Calculated properties

| Compound | Symmetry | Functional | Result |
|---|---|---|---|
| YScGaN3 | P3m1 | WC | unit cell volume 69.59 Å³; number of atoms in the cell 6 |
| V2MnCoAs2 | R3m | DFT-PBE | unit-cell volume (hexagonal axes) 253.1 Å³; number of formula units Z 3 |
| HfNbO4 | R-3m, No. 166 | MACE-MPA-0 (machine-learned potential) | unit cell volume (hexagonal axes) 193.8 Å³; number of atoms in the cell 18 |
| orthorhombic GaAl$_{2}$PAs$_{2}$ | No. 44 | DFT-r2SCAN | conventional cell volume 263.8 Å³; number of formula units Z 2 |
| tetragonal TlAgSe | No. 129 | r2SCAN+rVV10 | cell volume (6 atoms) 149.9 Å³ |
| cubic Cs$_{2}$LiBiCl$_{6}$ | No. 225 | DFT-PBEsol | cell volume V 1154 Å³; number of atoms in the cell 40 |
| Sr3As4 | Fdd2 | r2SCAN+rVV10 | cell volume V (56 atoms) 1584 Å³ |
| aragonite (calcium carbonate) | - | DFT-r2SCAN | cell volume V 224.2 Å³; number of atoms in the cell 20 |